Calculations on Ti2TaCo [P4/mmm] with DFT (r2SCAN) yield a spectral extent of optical hyperbolicity of 0.00 eV and an average interband dielectric loss factor ε″ over the 800–2500 nm band of 45.

With r2SCAN+rVV10, we obtain for Ce1 K2 S4 Sc1 [P2/m] an E_f of -2.06 eV/atom.

With DFT (r2SCAN), we obtain for Ca2 O6 Pd1 Sc1 [P21/c] a Ca 3d PDOS at E_F (states/eV/Ca atom) of 0.059, a Pd 4d PDOS at E_F (states/eV/Pd atom) of 1.18, a Sc 3d PDOS at E_F (states/eV/Sc atom) of 0.029 and an O 2p PDOS at E_F (states/eV/O atom) of 0.53.

Calculations on Sc4CuRuAg4 [Cmmm] with DFT (PBEsol) yield an average volume per atom of 17.3 Å3/atom.